formula  symmetry  theory  upper-to-lower edge frequency ratio of the lowest phonon band gap (machine-learning potential, 1 if no gap)  zero-point energy from a machine-learned potential [meV atom⁻¹]  vibrational entropy at 298 K from a machine-learning potential [J/(mol K)]
CoTiW2S6  Pmmn  PET-OMat, harmonic, on a structure that the potential relaxed and DFT didn't  1  48.1  239